DFT results

| Crystal | Space group | Theory | Remark | net magnetic moment μ [μB per atom] | lab value |
|---|---|---|---|---|---|
| As8O11 | #1 | HSE06 | - | 0.00 | - |
| Ni2MgSi2 | #139 | r2SCAN | - | 0.00 | - |
| SnCaTl2S3 | #160 | r2SCAN+rVV10 | - | 0.00 | - |
| Hg4SiO4 | #88 | r2SCAN | - | 0.00 | - |
| K2Tl2SiTe4 | C2/c | r2SCAN | - | 0.00 | - |
| Be2Co2Th | #139 | r2SCAN | - | 0.00 | - |
| ThSi2-type BaGe2 | - | r2SCAN | - | 0.00 | - |
| PdH2 | Fm-3m | r2SCAN | - | 0.00 | - |
| Al5Ni3Mo4B4 | #119 | r2SCAN | - | 0.00 | - |
| Bi2InNaCs2 | #72 | PBE | - | 0.00 | - |
| CsTi4Sb12 | Im-3 | r2SCAN | - | 0.00 | - |
| BaGeSb | #63 | r2SCAN+rVV10 | - | 0.00 | - |
| Co2LiGeO5 | #2 | r2SCAN+U | - | 0.00 | - |
| LiMgP | Pnma | LAK | - | 0.00 | - |
| YbLiAs | #194 | PBE | - | 0.00 | - |
| Pb2K2TeSe2 | #15 | PBEsol | - | 0.00 | - |
| Cr4Mn2SeS7 | #160 | r2SCAN | - | 0.86 | MnCr2S3.5Se0.5 (alloy, spinel, Fd-3m): saturation moment per atom = 0.457 μB (1.5 K, extrapolated to zero field) |
| GaY3S6 | #36 | r2SCAN | - | 0.00 | - |
| CrSr2Cl6 | #5 | r2SCAN+U | the magnetic order is undecided | 0.44 | - |
| ThCN | C2/m | r2SCAN | - | 0.00 | - |
| Nb4ZrO8 | #194 | r2SCAN | - | 0.00 | - |
| Ni2TiB2C | #139 | r2SCAN | - | 0.09 | - |
| BaS4O13 | #15 | r2SCAN | - | 0.00 | - |
| V2ZrSrO8 | #12 | r2SCAN+rVV10 | - | 0.00 | - |
| Pd3O4 | #223 | PBE | - | 0.08 | - |
| Co2HfSi2 | #139 | PBE | - | 0.00 | - |
| Ga7Si2P7 | #25 | r2SCAN | - | 0.00 | - |
| BiHf4Te3 | P-6m2 | r2SCAN | - | 0.00 | - |
| CaCsI3 | #194 | r2SCAN+rVV10 | - | 0.00 | - |
| Na2LiPr3Cl12 | P1 | r2SCAN+rVV10 | 4f moments left out | 0.00 | - |
| KF3 | I4/mcm | r2SCAN+rVV10 | - | 0.00 | - |
| Ir2MgO6 | #12 | r2SCAN | - | 0.00 | - |